First-principles data

formula & space group & theory & result \\
\hline
Br2 Cl1 Rb3 & Immm & PBEsol & unit cell volume 460.6 Å³; number of formula units Z 2 \\
intermetallic Ti$_5$Sn & Cmmm & PBEsol & cell volume V (Z = 2) 206.9 Å³ \\
Li2WS4 & I-42m & optPBE-vdW & conventional cell volume (Z = 2) 356.8 Å³; volume per atom 25.48 Å³ \\
FePd (iron palladium) & R-3m & SevenNet-0 (machine-learned potential) & volume of the unit cell (hexagonal axes) 82.88 Å³; number of atoms in the cell 6 \\
cobalt nickel silicide Co$_4$NiSi$_{10}$ & Immm & GFN1-xTB (tight binding) & unit cell volume 415.2 Å³; number of atoms in the cell 30 \\
intermetallic Mg$_3$Ru & I4/mmm & PET-OMat-S (machine-learned potential) & volume of the conventional unit cell (Z = 4) 280.6 Å³ \\
lanthanum iron cobalt boride LaFeCoB$_2$ & I-4m2 & PBEsol & unit cell volume (Z = 2) 130.3 Å³ \\
BaSiF$_6$ (barium fluorosilicate) & R-3m & WC & conventional cell volume (hexagonal axes, 24 atoms) 310.9 Å³; volume per atom 12.96 Å³ \\